Computed values

crystal & space group & case & theory & remark & result & measured \\
\hline
Pb$_3$SnAu$_2$Sr$_3$ & Cm & - & SOGGA & - & formation energy -0.52 eV/atom & - \\
Be$_2$Na$_4$K$_2$O$_5$ & P4$_2$/mnm & at 600 K & DFT-r2SCAN & - & lattice thermal conductivity (a) 2.1 W/(m K); lattice thermal conductivity (b) 2.1 W/(m K); lattice thermal conductivity (c) 1.2 W/(m K) & - \\
NiPdO3 & R-3 & start: r²SCAN & G0W0 from r²SCAN & - & band gap by G0W0 from r2SCAN 2.00 eV; least direct gap within one spin by G0W0 from r2SCAN 2.07 eV; splitting of the conduction edge between the spins by G0W0 from r2SCAN 0.00 eV; splitting of the valence edge between the spins by G0W0 from r2SCAN 0.00 eV & - \\
Ge$_2$SnS$_2$Te & P3m1 & - & DFT (LDA) & - & formation energy -0.30 eV/atom & - \\
NiBr2 & R-3m & at 300 K & r²SCAN+U+rVV10 & - & frequency below which heat is carried in 100 nm grains (50%) 75 cm-1; frequency below which heat is carried in 100 nm grains (90%) 121 cm-1 & - \\
BiAg$_2$SbSe$_4$ & Imma & Se-site N (N$_\text{Se}$), site 8h at 0 0.0 0.25 & DFT-HSE06 & - & transition level above valence band (0/-1) 0.00 eV; transition level below conduction band (0/-1) 0.66 eV & - \\
VRh$_2$O$_6$ & P321 & - & DFT-r2SCAN & - & plasma frequency 0.98 eV; rms Fermi velocity 0.97 ×10⁵ m/s; resistivity times mean free path 53.4 ×10⁻¹⁶ Ω m²; lowest plasma frequency 0.86 eV; highest plasma frequency 1.19 eV; resistivity times mean free path along best axis 38.0 ×10⁻¹⁶ Ω m² & - \\
Ca$_4$CsP$_2$As & P4/mmm & - & DFT-PBEsol & without LO-TO splitting & highest zone-center phonon frequency 281 cm-1 & - \\
CuYTeS & P2$_1$/c & S-site N (N$_\text{S}$), in the growth that favours it most & r²SCAN with HSE06 band edges & - & formation energy with Fermi level in mid gap 1.82 eV & - \\
IrYP & I4$_1$md & - & DFT-r2SCAN & - & absorption of a small sphere in water (400 to 700 nm) 19 μm²/μm³; absorption of a small sphere in water (700 to 1350 nm) 7.2 μm²/μm³ & - \\
CoMg$_3$O$_4$ & Cmmm & - & r²SCAN+U & - & mean spins with what they induce (Co) 3 μB & - \\
CuGaSeTe & I212121 & +0.8% biaxial strain in the (100) plane & r²SCAN+rVV10+SOC & - & volume 24.3 Å³/atom & - \\
GeH4 & C2/c & - & DFT (LDA) & - & median energy of the optical transitions 4.887 eV & - \\
Zn$_2$CuHf & F$\bar{4}$3m & - & DFT-r2SCAN & - & theoretical band gap 0.00 eV & - \\
Ni$_6$NbTe$_2$ & I4mm & - & DFT-r2SCAN & - & net magnetic moment 0.00 μB/atom & - \\
Cu$_2$Pd$_9$Cr & P4/mmm & - & DFT-r2SCAN & - & net magnetic moment 0.00 μB/atom & - \\
Mg$_5$SeS$_4$ & I4/mmm & Mg vacancy defect (Vac$_\text{Mg}$), site 2a at 0 0 0 & r²SCAN with HSE06 band edges & - & emission width at 300 K (electron capture at charge -1) 0.42 eV & - \\
TaNi15Ge4 & P4/mmm & - & DFT-r2SCAN & - & states at the Fermi level per eV per atom of its element (Ta 5d) 0.079; states at the Fermi level per eV per atom of its element (Ni 3d) 0.22; states at the Fermi level per eV per atom of its element (Ge 4s) 0.002; states at the Fermi level per eV per atom of its element (Ge 4p) 0.14 & - \\
Zn$_3$Se$_2$S & Cc & - & DFT-r2SCAN & - & lattice thermal conductivity along a at 300 K by the Boltzmann equation in r2SCAN 15.27 W/(m K); lattice thermal conductivity along b at 300 K by the Boltzmann equation in r2SCAN 13.71 W/(m K); lattice thermal conductivity along c at 300 K by the Boltzmann equation in r2SCAN 15.00 W/(m K); free path beyond which half of the heat is carried at 300 K by the Boltzmann equation in r2SCAN 211.3 nm; mean lattice thermal conductivity with one isotope of each element at 300 K by the Boltzmann equation in r2SCAN 15.08 W/(m K); share of the heat-carrying phonons' scattering that is by four-phonon collisions at 300 K by the Boltzmann equation in r2SCAN 14.0 % & - \\
YOI & P4/nmm & - & DFT-HSE06 & - & theoretical least direct gap 4.72 eV; theoretical band gap with spin-orbit coupling 4.18 eV; theoretical least direct gap with spin-orbit coupling 4.37 eV & - \\
KF·2H$_2$O & Pmc2$_1$ & - & r²SCAN+rVV10 & - & energy above hull 0.0 meV/atom; cohesive energy 3.66 eV/atom; density 1.75 g/cm³ & density 1.671 g/cm³ (orthorhombic) \\
HgBeTe2 & I-42d & (101) facet, outermost layer a half-occupied layer of Te, subsurface Hg, from the bulk band edges & DFT-HSE06 & - & surface electron affinity 3.90 eV & - \\
BiBa$_3$NaO$_6$ & R$\bar{3}$c & at 300 K & DFT-r2SCAN & - & lattice thermal conductivity within one 100 nm grain (a) 2.2 W/(m K); lattice thermal conductivity within one 100 nm grain (b) 2.2 W/(m K); lattice thermal conductivity within one 100 nm grain (c) 2.4 W/(m K) & - \\
Pb$_3$Sb$_2$S$_4$Te$_2$ & R$\bar{3}$m & - & DFT-HSE06 & - & mean electron effective mass 0.13 m_e & - \\